Simulation summary

Calculations on the Ce-Fe-Al compound CeFe₂Al₈ (Pbam, orthorhombic) with r2SCAN meta-GGA yield a Ce 5d PDOS at E$_{F}$ (states/eV/Ce atom) of 0.16, a Ce 4f PDOS at E$_{F}$ (states/eV/Ce atom) of 1.67, a Fe 3d PDOS at E$_{F}$ (states/eV/Fe atom) of 0.35 and an Al 3p PDOS at E$_{F}$ (states/eV/Al atom) of 0.074. With r2SCAN meta-GGA, we obtain for AlMgY$_{3}$ (Cmcm, no. 63) an Y–Al nearest-neighbor distance of 3.16 Å and an Y–Mg nearest-neighbor distance of 3.19 Å. Calculations on MgO$_{6}$Rh$_{2}$Ru (R3, no. 146) with r2SCAN meta-GGA yield a pressure coefficient of the band gap dE_g/dP of 0.1 meV/GPa, a theoretical band gap volume deformation potential of -0.01 eV, a theoretical change in the smallest direct energy gap per unit volumetric strain of -0.48 eV, a fractional change in magnetic moment per fractional change in volume of 0.16 and a hydrostatic bulk modulus of 214 GPa. With DFT (PBEsol), we obtain for ordered Ta$_{4}$CoAl$_{0.5}$Ga$_{0.5}$ (P422, no. 89) (biaxial ε$_{∥}$ = -2%, (001) plane) a DOS within ~0.4 eV of E$_{F}$ of 0.777 states/eV per atom, a strain energy per atom of 17.54 meV/atom and an average in-plane stress (tensile positive) of -8.911 GPa. Calculations on FeNiPt (C2, no. 5) with r2SCAN meta-GGA yield a ΔH$_{f}$ of -0.22 eV atom⁻¹. Calculations on Al$_{6}$ScY$_{2}$ (P6/mmm, no. 191) with r2SCAN meta-GGA yield a stiffness matrix element C$_{11}$ of 188 GPa, a stiffness matrix element C$_{12}$ of 41.1 GPa, a stiffness matrix element C$_{13}$ of 47.2 GPa, a stiffness matrix element C$_{33}$ of 106 GPa and a stiffness matrix element C$_{44}$ of 80.7 GPa. Calculations on MgO$_{7}$Se$_{2}$ (P$\bar{1}$, no. 2) with r2SCAN meta-GGA yield an electron Fröhlich parameter α$_{e}$ of 2.51, an electron polaron binding energy E$_{p}$ of 159 meV, an electron-polaron mass m$_{pol}$ of 1.2 mₑ, a hole Fröhlich coupling constant of 8.93 and a mean polar LO phonon energy of 61 meV. Calculations on Bi2ScIrO8 (Cmmm) with r2SCAN meta-GGA yield an average spin moment per Ir atom including induced moments of 1.37 μ_B.